Simulation summary

With r2SCAN+rVV10, we obtain for InO8RbW2 (P2/c, #13) an elastic shear modulus of 35 GPa and an E-modulus of 93 GPa.

With r2SCAN meta-GGA, we obtain for Ni3Cu2Zn2 (C2/m) (remark: metallic, and in good metals electrons carry most of the heat) a Pugh's ratio B/G of 2.78, a longitudinal sound velocity of 5.26 km s⁻¹, a S-wave velocity V_S of 2.60 km s⁻¹, a mean sound velocity v_m of 2.91 km s⁻¹, a Θ_D of 385 K and an amorphous limit of the lattice thermal conductivity of 1.1 W/m·K.

With r2SCAN+rVV10, we obtain for R-3m LaCuO2(11-20) on P21/c ZrO2(110), fit 2 an ideal work of separation of 1.56 J/m², a shortest film–substrate distance of 2.09 angstrom and an interface dipole potential step ΔV of -1.01 eV.

With HSE06 hybrid DFT, we obtain for MgV3(SO4)6 (P1) a theoretical direct gap E_g^dir of 1.91 eV.